intermetallic Ti4NiAg [Cmmm] was studied in GGA-PBEsol, where its volume of the unit cell (12 atoms) equals 185.2 Å³.
the calcium palladium silicide Ca2Pd4Si3 [Cmce] was studied in r²SCAN, where its volume of the unit cell equals 610.9 Å³ and its number of formula units Z equals 4.
the scandium selenide Sc3Se4 [Cmmm] was studied in r2SCAN+rVV10, where its volume of the unit cell (14 atoms) equals 314.0 Å³.
rutile GeO2 [P42/mnm] was studied in SG4, where its volume of the unit cell equals 56.41 Å³, its number of formula units Z equals 2 and its volume per atom equals 9.401 Å³.